Computed values

At the vdW-DF3-opt2 level, Ba3SbTe [P3m1] shows a crystallographic density D_x of 4.25 g/cc, a decomposition energy ΔE_d (compound minus competing phases) of 183 meV atom⁻¹ and an electronic DOS g(E_F) of 0.53 per eV per atom. According to r2SCAN, AlMg2Zr2 [I4/mmm] has a crystallographic density D_x of 4.054 g/cc, an average nearest-neighbour interatomic distance of 2.981 Å, a cell parameter a of 3.038 Å, a cell parameter along the c axis of 22.90 Å and an average distance from the Al site to its 12 nearest neighbors of 2.975 Å. At the r2SCAN level, AgPtSb [F-43m] shows a crystallographic density D_x of 11.21 g/cc, an average nearest-neighbour interatomic distance of 2.734 Å, a cell parameter a of 6.314 Å and an average distance from the Ag site to its 4 nearest neighbors of 2.734 Å. At the r2SCAN level, InO6SbZn2 [R3] shows a crystallographic density D_x of 6.79 g/cc, a decomposition energy ΔE_d (compound minus competing phases) of 13 meV atom⁻¹ and an atomisation energy per atom of 4.17 eV atom⁻¹. At the r2SCAN level, NiSc2Si3 [P2_1/m] shows a crystallographic density D_x of 4.23 g/cc, a decomposition energy ΔE_d (compound minus competing phases) of 87 meV atom⁻¹, an atomisation energy per atom of 5.17 eV atom⁻¹ and an electronic DOS g(E_F) of 0.41 per eV per atom. At the PBEsol level, LiMgPdSn-type CoCrFeGe ((001)-plane biaxial strain: -0.8%) shows a crystallographic density D_x of 8.900 g/cc, an average nearest-neighbour interatomic distance of 2.439 Å, a minimum first-shell coordination distance d_min of Co of 2.439 Å, a distance from cobalt to the furthest atom in its first coordination sphere of 2.439 Å and an out-of-plane strain ε_⊥ for the (001) orientation of 1.368 %. According to r2SCAN+D4, GeSb4Te4 [P-3m1] has a crystallographic density D_x of 6.35 g/cc, a decomposition energy ΔE_d (compound minus competing phases) of 25 meV atom⁻¹ and an electronic DOS g(E_F) of 0.03 per eV per atom. When GeSb4Te4 (trigonal) is measured, the density is 6.507 g/cm³ (calculated from X-ray cell). According to r2SCAN, O6Os2Sr [P-31m] has a crystallographic density D_x of 7.43 g/cc, a decomposition energy ΔE_d (compound minus competing phases) of 20 meV atom⁻¹ and an atomisation energy per atom of 5.57 eV atom⁻¹.